According to DFT-r2SCAN, TbCoSn2 (P21/m) has a bulk modulus K of 80 GPa.

At the r²SCAN+U+rVV10 level, rhombohedral CsZn2MnI8 (R-3, rhombohedral) shows a Drude plasma frequency of 0.86 eV, a root-mean-square Fermi velocity of 1.13 ×10⁵ m/s, an electrical resistivity times electron MFP of 85.6 ×10⁻¹⁶ Ω m², a lowest free-carrier plasma energy of 0.51 eV, a maximum plasma energy ħω_p of 1.00 eV and a resistivity–mean free path product along the best axis of 68.7 ×10⁻¹⁶ Ω m².

According to DFT-r2SCAN, orthorhombic Ra2PuN3 (Cmcm, orthorhombic) has an E_hull of 0.0 meV/atom, a cohesion energy of 4.31 eV atom⁻¹, a volumetric mass density of 9.12 g/cm^3 and a formation enthalpy with spin-orbit coupling of -0.944 eV atom⁻¹.

At the DFT-PBEsol level, trigonal ScTaNb (P3m1, trigonal) shows a mean density of states in a window of roughly ±0.2 eV centred on EF of 1.208 states/eV per atom, a Fermi velocity averaged over the Fermi surface of 2.958 10⁵ m/s, an isotropic shear modulus μ (Hill approximation) of 45.35 GPa, an aggregate Young's modulus Y (VRH) of 122.1 GPa, a single-crystal elastic constant C11 of 202.9 GPa and a single-crystal elastic constant C12 of 111.9 GPa.

At the r²SCAN with HSE06 band edges level, a nitrogen-for-oxygen substitution in tri-alpha-PbO2-type ZnTa2O6 (Wyckoff position 8d at (0.24, 0.21, 0.07), chemical potential limit that minimizes the defect formation energy) shows a formation energy (EF = Eg/2) of 1.79 eV.

At the r²SCAN+rVV10 level, orthorhombic Ca(NH3BH3)2(BH4)2 (Aea2, orthorhombic) shows an E_hull of 21 meV/atom, a cohesion energy of 3.46 eV atom⁻¹ and a volumetric mass density of 1.04 g/cm^3.

At the HSE06 + SOC level, GeSb2Se4 (R-3m) shows a σ/τ (undoped, 300 K) of 0.0018 ×10¹⁸ per Ω m s, a σ/τ (undoped, 600 K) of 0.097 ×10¹⁸ per Ω m s and a σ/τ (undoped, 900 K) of 0.55 ×10¹⁸ per Ω m s.

At the r²SCAN+DMFT at 600 K with a fixed double counting level, monoclinic Hf4FeC3P2 (P2_1/m, monoclinic) (double counting: fixed, bands: r2scan, kelvin: 600) shows a DMFT magnetic-ion character of the band-edge states (lesser of the two edge values, 0 if there is no gap or a broad band defines it) of 0.00 %.

According to MN15, GaAlPSb (P-4m2) (at 4.5 GPa) has a theoretical direct band gap of 2.251 eV.

According to r²SCAN+DMFT at 600 K with a fixed double counting, paramagnetic, monoclinic Fe5Co2Al7 (C2/m, monoclinic) (double counting: fixed, bands: r2scan, kelvin: 600) has a paramagnetic DMFT band gap of 0.0 eV, a largest dynamically screened local magnetic moment along a single axis in the paramagnetic phase (DMFT) of 0.85 μB and a largest DMFT instantaneous on-site magnetic moment (z component) of 1.79 μB.

At the DFT-r2SCAN level, trigonal SrGaSiH (P3m1, trigonal) shows an occupation n_1s per H atom of 1.3 and an occupied H 1s band centre relative to the VBM of -4.65 eV.

At the r²SCAN+U+rVV10 level, monoclinic V3SI3Br4 (Cm, monoclinic) shows an absolute difference between majority- and minority-spin VBM energies of 0.12 eV and an energy of the other spin channel's band edge above the conduction band minimum of 1.32 eV.

At the DFT-r2SCAN level, tetragonal MgZn3Al12 (P4/mmm, tetragonal) shows a Fermi-level density of states of 0.38 per eV per atom.

At the DFT-r2SCAN level, BaPt4Sn2 (I4/mcm) shows a real dielectric function ε1(633 nm) of 2.2 and a dielectric loss factor ε″ at 633 nm wavelength of 13.

At the DFT-r2SCAN level, orthorhombic KNaRuO4 (Pnna, orthorhombic) (remark: the crystal is unstable) shows a reaction energy for O2 evolution of 1.50 eV per molecule.

At the DFT-r2SCAN level, orthorhombic Cu14GeSi (Amm2, orthorhombic) shows a Drude plasma frequency of 6.34 eV, a root-mean-square Fermi velocity of 7.90 ×10⁵ m/s, an electrical resistivity times electron MFP of 10.3 ×10⁻¹⁶ Ω m², a lowest free-carrier plasma energy of 5.75 eV, a maximum plasma energy ħω_p of 6.74 eV and a resistivity–mean free path product along the best axis of 9.30 ×10⁻¹⁶ Ω m².

At the r²SCAN+rVV10 level, amorphous Si65N25H10 at 2.596 g/cm³ (remark: a learned potential made the glass) shows a pressure of 2.9 GPa.

At the r²SCAN + SOC level, rhombohedral C (R-3m, rhombohedral) (remark: The undoped crystal's own electrons and holes change the coefficient by 10 μV/K or more up to 10²⁰ per cm³ at 300 K, up to 10²⁰ at 600 K and up to 10²⁰ at 900 K, and the second set's often at heavier doping and lower temperature too. Those values, of which some even have their sign reversed, hang on the overlap, and on giving electrons and holes the same relaxation time. r2SCAN can close a real gap. HSE06 gives these bands no gap) shows an intrinsic carrier concentration at 300 K of 3.2e+19 per cm³, an intrinsic carrier concentration at 600 K of 5.6e+19 per cm³ and an intrinsic carrier concentration at 900 K of 8.1e+19 per cm³.

At the r²SCAN+U level, V12O29 (C2/m) shows a bulk modulus K of 81 GPa.

According to DFT-r2SCAN, trigonal CaGeSeO6 (P312, trigonal) has an E_hull of 84 meV/atom, a cohesion energy of 4.57 eV atom⁻¹ and a volumetric mass density of 4.58 g/cm^3.

At the DFT-r2SCAN level, monoclinic Sr2Ag2In (C2/m, monoclinic) shows a mean atomic volume of 29.6 Å³ per atom.

According to r²SCAN + SOC, holes in ZnGa2Te2S2 (P1) has a Seebeck coefficient (1e+18 cm⁻³ doping, 600 K) of 624 uV/K, a Seebeck coefficient (1e+19 cm⁻³ doping, 600 K) of 426 uV/K, a Seebeck coefficient (1e+20 cm⁻³ doping, 600 K) of 238 uV/K and a Seebeck coefficient (1e+21 cm⁻³ doping, 600 K) of 98 uV/K.

At the r²SCAN+rVV10 level, rhombohedral NbW2Se4S2 (R3m, rhombohedral) shows an E_form of -0.82 eV atom⁻¹.

According to DFT-r2SCAN, monoclinic CuMg2Ta2O8 (C2/c, monoclinic) has a local magnetic moment on Cu of 0.71 μB.

According to DFT-r2SCAN, HoAuIn (P-62m) has a wavelength of the reflectance dip of 490 nm and a R at the reflectance dip of 45 %.

According to r²SCAN+rVV10, monoclinic Sr2LaUS6 (P2_1/c, monoclinic) has a nearest-neighbour bond length d(U–S) of 2.60 Å, a nearest-neighbour bond length d(La–S) of 2.85 Å and a nearest-neighbour bond length d(Sr–S) of 2.97 Å.

At the HSEsol level, orthorhombic MgHgSe2 (Pmn2_1, orthorhombic) (remark: without LO-TO splitting) shows a top zone-centre optical mode of 299 cm^-1.

According to DFT-r2SCAN, Cs3Au2Br (P4/mmm) has a lattice constant a of 4.294 Å, a c-axis lattice parameter of 12.94 Å, a volumetric mass density of 6.074 g/cm^3 and an average nearest-neighbor distance of 3.712 Å.

At the DFT-r2SCAN level, monoclinic Ca2Ru2Ga3 (C2/m, monoclinic) shows a mean atomic volume of 19.7 Å³ per atom.

At the DFT-r2SCAN level, trigonal SrZnPdF6 (P312, trigonal) shows an E_hull of 42 meV/atom, a cohesion energy of 4.12 eV atom⁻¹ and a volumetric mass density of 4.58 g/cm^3.

At the DFT-r2SCAN level, the tetragonal FePt (112) surface (I4_1/amd, tetragonal) shows an E_surf of 1.81 J m-2.

According to DFT-r2SCAN, monoclinic In3Sn (C2/m, monoclinic) has a ρλ product along the least favorable axis of 8.62 ×10⁻¹⁶ Ω m².